First-principles data

When V6PdPt (Pm-3) is calculated with r2SCAN, the elastic constant C11 is 387 GPa, the elastic constant C12 is 101 GPa and the elastic constant C44 is 80.5 GPa.
We ran r²SCAN+rVV10 on Te3SeO8 (No. 2) and found that its elastic constant C11 is 67.2 GPa, its elastic constant C12 is 33.9 GPa, its elastic constant C13 is 27.2 GPa, its elastic constant C22 is 83.6 GPa, its elastic constant C23 is 20.0 GPa and its elastic constant C33 is 83.9 GPa.
When Y2Ru3RhSi4 (P-4m2) is calculated with r2SCAN, the elastic constant C11 is 289 GPa, the elastic constant C12 is 123 GPa, the elastic constant C13 is 97.1 GPa, the elastic constant C33 is 248 GPa, the elastic constant C44 is 85.6 GPa and the elastic constant C66 is 131 GPa.
When Ca8Ag2Ga (No. 12) is calculated with r2SCAN, the elastic constant C44 is 12.8 GPa, the elastic constant C55 is 7.4 GPa, the elastic constant C66 is 11.2 GPa, the elastic constant C15 is -5.4 GPa, the elastic constant C25 is -0.7 GPa and the elastic constant C35 is -0.2 GPa.
When C36H36N2Si2 (No. 2) is calculated with r²SCAN+rVV10, the elastic constant C45 is -2.3 GPa, the elastic constant C46 is 4.0 GPa and the elastic constant C56 is 0.0 GPa.
We ran r2SCAN on CaPdPt (No. 74) and found that its elastic constant C44 is 62.5 GPa, its elastic constant C55 is 62.3 GPa and its elastic constant C66 is 38.8 GPa.
When C6H6BrN5 (No. 4) is calculated with r²SCAN+rVV10, the elastic constant C46 is -1.3 GPa.
We ran r2SCAN on Ti6In2Si (P-62m) and found that its elastic constant C11 is 172 GPa, its elastic constant C12 is 77.8 GPa, its elastic constant C13 is 78.8 GPa, its elastic constant C33 is 136 GPa and its elastic constant C44 is 66.5 GPa.
When Sr2Ni(PO4)2 (No. 14) is calculated with r²SCAN+U, the elastic constant C11 is 151 GPa, the elastic constant C12 is 48.2 GPa, the elastic constant C13 is 56.6 GPa, the elastic constant C22 is 113 GPa, the elastic constant C23 is 54.4 GPa and the elastic constant C33 is 139 GPa.
When C24H16Cl2CuN2O4 (No. 2) is calculated with r²SCAN+rVV10, the elastic constant C45 is 4.9 GPa, the elastic constant C46 is 3.3 GPa and the elastic constant C56 is 3.5 GPa.
When Fe2Pd4Au3 (No. 12) is calculated with r2SCAN, the elastic constant C46 is 16.6 GPa.
We ran r²SCAN+rVV10 on C16H8F4I2N4 (No. 2) and found that its elastic constant C24 is -14.3 GPa, its elastic constant C25 is 13.0 GPa, its elastic constant C26 is -21.1 GPa, its elastic constant C34 is -3.5 GPa, its elastic constant C35 is 1.2 GPa and its elastic constant C36 is -3.1 GPa.
We ran r2SCAN on AlV3O9 (No. 15) and found that its elastic constant C11 is 85.6 GPa, its elastic constant C12 is 37.2 GPa, its elastic constant C13 is 16.5 GPa, its elastic constant C22 is 110 GPa, its elastic constant C23 is 35.6 GPa and its elastic constant C33 is 83.5 GPa.
We ran r2SCAN on YAu2Ga3 (C2/m) and found that its elastic constant C44 is 28.5 GPa, its elastic constant C55 is 25.5 GPa, its elastic constant C66 is 34.4 GPa, its elastic constant C15 is 5.6 GPa, its elastic constant C25 is -6.0 GPa and its elastic constant C35 is 22.1 GPa.
We ran r2SCAN on NiCuGa (No. 8) and found that its elastic constant C11 is 257 GPa, its elastic constant C12 is 152 GPa, its elastic constant C13 is 100 GPa, its elastic constant C22 is 267 GPa, its elastic constant C23 is 98.2 GPa and its elastic constant C33 is 293 GPa.
When Y2NiPtGa4 (No. 38) is calculated with r2SCAN, the elastic constant C44 is 48.2 GPa, the elastic constant C55 is 62.9 GPa and the elastic constant C66 is 94.8 GPa.